formula  space group  method  density [g/cm³]  energy above competing phases [meV/atom]  cohesive energy [eV/atom]
Li₂BaSnTe₄  I4̄2m  r²SCAN+rVV10  4.88  2  3.43